Calculated properties

Q: What does DFT (PBEsol) give for CN4Nb4SiTa4 (space group No. 21)?
A: The volume of the unit cell is 357.9 Å³ and the number of atoms in the cell is 28.

Q: What does HSE06+D3(BJ) give for 1T-NbTe2?
A: The volume of the unit cell (Z = 1) is 72.19 Å³.

Q: What does SOGGA give for Au2Ga2La (space group No. 139)?
A: The volume of the unit cell (Z = 2) is 200.5 Å³.

Task: estimate the DFT (PBE) result for BaF2I2Mg (space group No. 8).
Answer: volume of the unit cell 687.8 Å³ and number of formula units Z 4

Q: What does PET-OMat-S (machine-learned potential) give for Fe2TaTi5 (space group No. 115)?
A: The volume of the unit cell is 120.5 Å³, the number of atoms in the cell is 8 and the volume per atom is 15.06 Å³.

Q: What does r2SCAN+SOC give for Nb5TaSn2 (space group P-4m2)?
A: The volume of the unit cell is 149.0 Å³ and the number of atoms in the cell is 8.

Q: What does rMS-RPBEl give for Mg2NSc6 (space group No. 225)?
A: The volume of the unit cell (Z = 4) is 784.4 Å³.

Task: estimate the PBE0 result for bixbyite-type S3Tm2.
Answer: volume of the unit cell 1952 Å³ and number of formula units Z 16

Q: What does DFT (PBEsol) give for Cd2SeTe (space group No. 115)?
A: The volume of the unit cell is 123.6 Å³ and the number of formula units Z is 1.

Task: estimate the DFT (PBEsol) result for IrNaSnTi (space group No. 216).
Answer: volume of the unit cell (Z = 4) 264.0 Å³

Q: What does r2SCAN+U give for FeO3Sc (space group No. 194)?
A: The volume of the unit cell (Z = 2) is 112.9 Å³.

Q: What does PET-MAD-S 1.6 (machine-learned potential) give for rock-salt GeC (space group Fm-3m)?
A: The volume of the unit cell (Z = 4) is 81.49 Å³ and the volume per atom is 10.19 Å³.

Task: estimate the r2SCAN meta-GGA result for IrSrTa (space group No. 129).
Answer: volume of the unit cell 154.0 Å³ and number of formula units Z 2

Q: What does HSE06 hybrid DFT give for GaHf2Nb (space group No. 63)?
A: The volume of the unit cell is 305.7 Å³, the number of formula units Z is 4 and the volume per atom is 19.11 Å³.

Q: What does r2SCAN+SOC give for C2Ge7Si5 (space group No. 160)?
A: The volume of the unit cell (hexagonal axes) is 783.3 Å³ and the number of atoms in the cell is 42.

Task: estimate the r2SCAN+rVV10 result for HfLi2P2 (space group No. 164).
Answer: volume of the unit cell 83.10 Å³ and number of atoms in the cell 5

Q: What does DFT (PBE) give for Pt2PdRuSi4 (space group Pm)?
A: The volume of the unit cell is 119.0 Å³, the number of formula units Z is 1 and the volume per atom is 14.88 Å³.

Q: What does PET-OMat-S (machine-learned potential) give for CoInNi2Sb (space group No. 156)?
A: The volume of the unit cell (5 atoms) is 78.56 Å³ and the volume per atom is 15.71 Å³.

Q: What does DFT (PBE) give for BiFS (space group No. 198)?
A: The volume of the unit cell is 259.0 Å³, the number of atoms in the cell is 12 and the volume per atom is 21.58 Å³.

Q: What does DFT (PBEsol) give for AsCeGaNi2 (space group No. 42)?
A: The volume of the unit cell is 320.8 Å³, the number of formula units Z is 4 and the volume per atom is 16.04 Å³.

Task: estimate the GFN1-xTB (tight binding) result for Al2AsP (space group No. 156).
Answer: volume of the unit cell 85.77 Å³ and number of atoms in the cell 4

Task: estimate the rigid-ion Morse (force field) result for GeO4Sn (space group No. 88).
Answer: volume of the unit cell 261.2 Å³ and number of formula units Z 4

Q: What does r2SCAN meta-GGA give for AuNa2Sn (space group No. 216)?
A: The volume of the unit cell is 337.7 Å³, the number of atoms in the cell is 16 and the volume per atom is 21.10 Å³.

Task: estimate the r2SCAN meta-GGA result for Ca2CuF8 (space group C2/m).
Answer: volume of the unit cell 284.1 Å³ and number of formula units Z 2

Task: estimate the r2SCAN meta-GGA result for Zr4CN3 (space group R-3m).
Answer: volume of the unit cell (hexagonal axes, Z = 3) 295.9 Å³

Q: What does LAK give for Ca3LiO6Os (space group No. 167)?
A: The volume of the unit cell (hexagonal axes) is 817.7 Å³ and the number of atoms in the cell is 66.

Q: What does DFT (PBEsol) give for Ba3HfO9Sn2 (space group No. 164)?
A: The volume of the unit cell is 211.4 Å³ and the number of atoms in the cell is 15.

Q: What does DFT (PBEsol) give for Zr2CoAuSn2 (space group R3m)?
A: The volume of the unit cell (hexagonal axes) is 364.8 Å³, the number of atoms in the cell is 18 and the volume per atom is 20.27 Å³.

Q: What does PET-OMat-S (machine-learned potential) give for GaInN2 (space group No. 166)?
A: The volume of the unit cell (hexagonal axes) is 137.0 Å³ and the number of atoms in the cell is 12.

Task: estimate the SevenNet-l3i5 (machine-learned potential) result for BaTiS3 (space group P3m1).
Answer: volume of the unit cell (Z = 1) 119.5 Å³

Q: What does MACE-MPA-0 (machine-learned potential) give for O2RbSb (space group No. 15)?
A: The volume of the unit cell is 356.1 Å³, the number of formula units Z is 4 and the volume per atom is 22.26 Å³.

Q: What does DFT-LDA give for FeMgSc2 (space group No. 123)?
A: The volume of the unit cell (Z = 1) is 73.37 Å³.